Calculated properties

Crystal, Symmetry, Functional, Remark, Result, measured
monoclinic KHgCl₃, "C2/m, #12", r2SCAN+rVV10, -, energy above hull (E_hull) 37 meV per atom; E_coh per atom 2.54 eV per atom; theoretical density 4.07 g/cm³; energy of formation including the spin-orbit interaction -1.418 eV per atom, "KHgCl3 (phase not stated): formation enthalpy -671.1 kJ/mol, or -1.391 eV/atom"
LaVSe3, Pnma, DFT-r2SCAN, -, energy above hull (E_hull) 11 meV per atom; E_coh per atom 4.90 eV per atom; theoretical density 6.22 g/cm³, -
monoclinic Cs₃Al₂Bi₃, "P2₁/m, #11", r2SCAN+rVV10, -, energy above hull (E_hull) 0.0 meV per atom; E_coh per atom 2.63 eV per atom; theoretical density 5.71 g/cm³; energy of formation including the spin-orbit interaction -0.422 eV per atom, -
Bi4In2S9, P-3c1, r2SCAN+rVV10, -, energy above hull (E_hull) 69 meV per atom; E_coh per atom 3.37 eV per atom; theoretical density 5.88 g/cm³; energy of formation including the spin-orbit interaction -0.405 eV per atom, -
triclinic C₁₀H₂₀N₄O₃, "P1̄, #2", r2SCAN+rVV10, -, energy above hull (E_hull) 177 meV per atom; E_coh per atom 4.36 eV per atom; theoretical density 1.39 g/cm³, -
orthorhombic Cd₄Se₃S, "Pmn2₁, #31", r2SCAN+rVV10, -, energy above hull (E_hull) 2 meV per atom; E_coh per atom 2.80 eV per atom; theoretical density 5.42 g/cm³, -
hexagonal SrThN₂, "P6₃/mmc, #194", DFT-r2SCAN, -, energy above hull (E_hull) 21 meV per atom; E_coh per atom 5.84 eV per atom; theoretical density 7.90 g/cm³; energy of formation including the spin-orbit interaction -1.516 eV per atom, -
orthorhombic BaTeO₃, "Pnma, #62", DFT-r2SCAN, -, energy above hull (E_hull) 0.0 meV per atom; E_coh per atom 4.66 eV per atom; theoretical density 5.49 g/cm³; energy of formation including the spin-orbit interaction -2.082 eV per atom, -
Ag2PbNpBr8, P-1, r2SCAN+rVV10, -, energy above hull (E_hull) 29 meV per atom; E_coh per atom 3.24 eV per atom; theoretical density 5.71 g/cm³; energy of formation including the spin-orbit interaction -1.030 eV per atom, -
orthorhombic Sr₂Bi₂O₅, "Ima2, #46", DFT-r2SCAN, -, energy above hull (E_hull) 121 meV per atom; E_coh per atom 4.49 eV per atom; theoretical density 6.95 g/cm³; energy of formation including the spin-orbit interaction -1.922 eV per atom, Sr2Bi2O5 (phase not stated): density 6.628 g/cm³ (from XRD lattice parameters)
monoclinic CaScF₅, "C2/c, #15", DFT-r2SCAN, -, energy above hull (E_hull) 35 meV per atom; E_coh per atom 5.72 eV per atom; theoretical density 2.77 g/cm³, -
triclinic SrFe₄O₈, "P1̄, #2", r2SCAN+U, -, energy above hull (E_hull) 126 meV per atom; theoretical density 4.05 g/cm³, -
monoclinic SrMnN₂, "P2₁/c, #14", DFT-r2SCAN, -, energy above hull (E_hull) 31 meV per atom; E_coh per atom 4.46 eV per atom; theoretical density 4.91 g/cm³, -
RbLaNb2O7, P4/mmm, DFT-r2SCAN, -, energy above hull (E_hull) 20 meV per atom; E_coh per atom 6.49 eV per atom; theoretical density 5.15 g/cm³, -
triclinic FeV₅(PO₄)₆, "P1, #1", r2SCAN+U, -, energy above hull (E_hull) 49 meV per atom; theoretical density 3.42 g/cm³, -
Na2PmBiS4, P2/m, DFT-r2SCAN, 4f levels left out, energy above hull (E_hull) 0.0 meV per atom; theoretical density 4.57 g/cm³; energy of formation including the spin-orbit interaction -1.449 eV per atom, -
monoclinic GdAt₂Cl, "C2/m, #12", r2SCAN+rVV10, -, energy above hull (E_hull) 45 meV per atom; theoretical density 5.92 g/cm³; energy of formation including the spin-orbit interaction -1.629 eV per atom, -
C14H14BrNO2, Cc, r2SCAN+rVV10, -, energy above hull (E_hull) 218 meV per atom; E_coh per atom 4.92 eV per atom; theoretical density 1.62 g/cm³, -
monoclinic RbPbCuCl₅, "C2/c, #15", r2SCAN+U+rVV10, -, energy above hull (E_hull) 92 meV per atom; theoretical density 3.66 g/cm³; energy of formation including the spin-orbit interaction -1.258 eV per atom, -
rhombohedral RhTe₆I₃, "R3̄c, #167", r2SCAN+rVV10, -, energy above hull (E_hull) 0.0 meV per atom; E_coh per atom 2.76 eV per atom; theoretical density 6.04 g/cm³; energy of formation including the spin-orbit interaction -0.232 eV per atom, -
trigonal CsPbErBr₆, "P312, #149", r2SCAN+rVV10, 4f levels left out, energy above hull (E_hull) 45 meV per atom; theoretical density 4.42 g/cm³; energy of formation including the spin-orbit interaction -1.716 eV per atom, -
Sr4BiAsO, I4mm, r2SCAN+rVV10, -, energy above hull (E_hull) 0.0 meV per atom; E_coh per atom 4.13 eV per atom; theoretical density 5.23 g/cm³; energy of formation including the spin-orbit interaction -1.802 eV per atom, -
double perovskite Cs₂NaScF₆, -, DFT-r2SCAN, -, energy above hull (E_hull) 0.0 meV per atom; E_coh per atom 4.76 eV per atom; theoretical density 4.33 g/cm³, -
triclinic NaAg₂RhCl₈, "P1̄, #2", r2SCAN+rVV10, -, energy above hull (E_hull) 18 meV per atom; E_coh per atom 2.92 eV per atom; theoretical density 3.77 g/cm³, -